{"formula": "titanium monosilicide (TiSi)", "sg": "Cmcm", "xc": "r2SCAN meta-GGA", "unit cell volume [Å³]": 118.0, "number of formula units Z": 4}
{"formula": "Cd₄SSeTe₂", "sg": "P3m1", "xc": "HSE12", "unit cell volume (8 atoms) [Å³]": 247.7}